Simulation summary

Calculations on the CuSmAs2(102) surface (P4/nmm, No. 129) with r²SCAN (remark: on (102)) yield a barrier to splitting gaseous NH3 in r2SCAN of 0.00 eV.